- SrCaTeO5 in Cm: SevenNet-l3i5 (machine-learned potential) bulk elastic modulus 85 GPa
- CdZnSi₂P₄ in I4̄, no. 82, evaluated at temperature T = 600 K: r2SCAN meta-GGA lattice thermal conductivity 6.8 W/mK, lattice thermal conductivity without isotope scattering 6.9 W/mK, lattice thermal conductivity κL for 100 nm grains 2.9 W/mK, phononic thermal diffusivity 3.5 mm²/s, isochoric volumetric heat capacity 1.97 MJ/(m³ K), heat-capacity-weighted mean anharmonic linewidth relative to frequency (%) 1.7
- zinc-blende boron arsenide in F4̄3m, no. 216, diffusion of interstitial germanium, q=0: r2SCAN meta-GGA ΔEm for 3D migration 2.00 eV
- Hf2ZrGe2 in P4/mbm: r²SCAN, harmonic highest r2SCAN phonon frequency 249 cm⁻¹, lowest r2SCAN vibrational frequency among modes that double the unit cell (negative for an imaginary mode) 61 cm⁻¹, first phonon band gap edge ratio from r2SCAN (upper/lower, 1 when there is no gap) 1, harmonic ρc_v(298 K) from r2SCAN 2.068 MJ/(m³·K)